At the r²SCAN level, Ba8Si6Bi (Pbcn) shows an energy above the convex hull of 3 meV/atom, an E_coh per atom of 3.74 eV per atom, a Fermi-level density of states of 0.09 per eV per atom, a Sommerfeld constant without mass enhancement of 3.3 mJ/(mol K²), a theoretical density of 4.63 g/cm^3 and a formation energy with SOC of -0.635 eV per atom.
According to r²SCAN, Ti2Pd2In (P4/mbm) has an energy above the convex hull of 7 meV/atom, an E_coh per atom of 4.53 eV per atom, a Fermi-level density of states of 0.75 per eV per atom, a Sommerfeld constant without mass enhancement of 8.80 mJ/(mol K²) and a theoretical density of 8.30 g/cm^3.